ScMgAuHg (F-43m) / r2SCAN / Fermi-level density of states g(E_F) in the presence of SOC: 0.52 per eV per atom
Mg2PtCu (Fm-3m) / r2SCAN / Fermi-level density of states g(E_F) in the presence of SOC: 0.31 per eV per atom / E_coh with spin-orbit coupling: 3.62 eV per atom
TiAuZnGa (Pmmm) / r2SCAN / Fermi-level density of states g(E_F) in the presence of SOC: 0.50 per eV per atom
Sc2Rh3Au3 (Pmmm) / r2SCAN / Fermi-level density of states g(E_F) in the presence of SOC: 0.82 per eV per atom
Rb3Ce2ThTe6 (C2/m) / r2SCAN+rVV10 / Fermi-level density of states g(E_F) in the presence of SOC: 0.79 per eV per atom
CaAgAu (C2/m) / r2SCAN / Fermi-level density of states g(E_F) in the presence of SOC: 0.33 per eV per atom
Co4NiPt4 (I4/mmm) / r2SCAN / Fermi-level density of states g(E_F) in the presence of SOC: 0.78 per eV per atom / E_coh with spin-orbit coupling: 4.93 eV per atom
Ba4Bi3O11 (Amm2) / r2SCAN / Fermi-level density of states g(E_F) in the presence of SOC: 0.15 per eV per atom
K2UZr2Se6 (C2/m) / r2SCAN+rVV10 / Fermi-level density of states g(E_F) in the presence of SOC: 0.36 per eV per atom
La3O4Te (P4/mmm) / r2SCAN / Fermi-level density of states g(E_F) in the presence of SOC: 0.30 per eV per atom
La3RhPt2Sn3 (P-62m) / r2SCAN / Fermi-level density of states g(E_F) in the presence of SOC: 0.30 per eV per atom
NbFeRhIr (I-4m2) / r2SCAN / Fermi-level density of states g(E_F) in the presence of SOC: 0.46 per eV per atom / E_coh with spin-orbit coupling: 6.07 eV per atom
Ni4Rh3Ir (C2/m) / r2SCAN / Fermi-level density of states g(E_F) in the presence of SOC: 1.20 per eV per atom / E_coh with spin-orbit coupling: 5.01 eV per atom
Mg2Au4Zn (C2/m) / r2SCAN / Fermi-level density of states g(E_F) in the presence of SOC: 0.31 per eV per atom
YAu2GaAl (P4/nmm) / r2SCAN / Fermi-level density of states g(E_F) in the presence of SOC: 0.39 per eV per atom
Pa2AsON (P3m1) / r2SCAN / Fermi-level density of states g(E_F) in the presence of SOC: 0.41 per eV per atom
Sc4SbAsSe2 (P2/m) / r2SCAN / Fermi-level density of states g(E_F) in the presence of SOC: 0.46 per eV per atom
CaIr4Ge2 (P42/mnm) / r2SCAN / Fermi-level density of states g(E_F) in the presence of SOC: 0.40 per eV per atom
Ca3YbSb3 (Cc) / r2SCAN+rVV10 / Fermi-level density of states g(E_F) in the presence of SOC: 0.90 per eV per atom
Ca2Co2Ir3B4 (Fmmm) / r2SCAN / Fermi-level density of states g(E_F) in the presence of SOC: 0.49 per eV per atom / E_coh with spin-orbit coupling: 5.72 eV per atom
PdPt5B3 (C2/m) / r2SCAN / Fermi-level density of states g(E_F) in the presence of SOC: 0.32 per eV per atom
NaTlPb2Se4 (P2/m) / r2SCAN+rVV10 / Fermi-level density of states g(E_F) in the presence of SOC: 0.32 per eV per atom
Hf5Ge3B (P63/mcm) / r2SCAN / Fermi-level density of states g(E_F) in the presence of SOC: 0.52 per eV per atom
PtAuGa2 (Pmc2_1) / r2SCAN / Fermi-level density of states g(E_F) in the presence of SOC: 0.26 per eV per atom
Ti3WRu2 (P4/mmm) / r2SCAN / Fermi-level density of states g(E_F) in the presence of SOC: 0.53 per eV per atom / E_coh with spin-orbit coupling: 6.15 eV per atom
HfFeIn5 (P4/mmm) / r2SCAN / Fermi-level density of states g(E_F) in the presence of SOC: 0.42 per eV per atom
ScNiIrZn (Pmmm) / r2SCAN / Fermi-level density of states g(E_F) in the presence of SOC: 0.19 per eV per atom / E_coh with spin-orbit coupling: 4.68 eV per atom
CaIrIn6 (P4/mmm) / r2SCAN / Fermi-level density of states g(E_F) in the presence of SOC: 0.38 per eV per atom
Ca3Au4Zn7 (C2/m) / r2SCAN / Fermi-level density of states g(E_F) in the presence of SOC: 0.38 per eV per atom
Pt12CuZn3 (P4/mmm) / r2SCAN / Fermi-level density of states g(E_F) in the presence of SOC: 0.82 per eV per atom / E_coh with spin-orbit coupling: 4.67 eV per atom
NiAm6Si2S14 (P3) / r2SCAN / Fermi-level density of states g(E_F) in the presence of SOC: 0.48 per eV per atom
PdCu2Au (Pmmn) / r2SCAN / Fermi-level density of states g(E_F) in the presence of SOC: 0.28 per eV per atom